Computed values

formula, space group, theory, result
Bi₃Sb₂Te₅, "R3̄m, No. 166", PBEsol, "unit-cell volume (hexagonal axes, Z = 3) 931.7 Å³; volume per atom 31.06 Å³"
Ag₂CuSn, "P6̄m2, No. 187", r2SCAN, conventional cell volume 144.7 Å³; number of formula units Z 2
AuI, "Cmcm, No. 63", PET-OMat-S+D3(BJ) (machine-learned potential), unit cell volume 262.6 Å³; number of formula units Z 4; volume per atom 32.82 Å³
Ba₃Sr₃Sn₂S₂, "P4̄m2, No. 115", PBEsol, unit cell volume 384.2 Å³; number of formula units Z 1; volume per atom 38.42 Å³
AlGaAs₂, "Cm, No. 8", WC, volume of the conventional unit cell 555.8 Å³; number of atoms in the cell 24; volume per atom 23.16 Å³
Ti4CAs, I-4m2, SevenNet-l3i5 (machine-learned potential), cell volume (12 atoms) 190.1 Å³
B1 GaN, -, revTPSS, volume of the unit cell (8 atoms) 76.02 Å³; volume per atom 9.502 Å³
KMnCl4, R-3, r²SCAN+U, "volume of the conventional unit cell (hexagonal axes, Z = 9) 1473 Å³; volume per atom 27.28 Å³"
SbSeCl, "P3m1, No. 156", LDA, unit cell volume (3 atoms) 78.39 Å³
BeCd₃Se₄, "P4̄3m, No. 215", Hartree-Fock+SOC, volume of the conventional unit cell 219.6 Å³; number of formula units Z 1
CuFeRh2F12, P-1, PET-OMat-S (machine-learned potential), conventional cell volume (16 atoms) 202.3 Å³
Rh₂Ir₇Pt, "P1̄, No. 2", r2SCAN, unit cell volume 142.0 Å³; number of formula units Z 1
CsAuZrF₆, "C2, No. 5", r2SCAN, conventional cell volume (Z = 2) 396.7 Å³
KBa₇Hf₄Ta₄O₂₄, "P4̄3m, No. 215", r2SCAN, unit-cell volume (40 atoms) 560.8 Å³
YFe₂B, "P6₂22, No. 180", PBE, cell volume V (12 atoms) 166.2 Å³
AuInTe₂, "P3m1, No. 156", PBE, cell volume (4 atoms) 141.3 Å³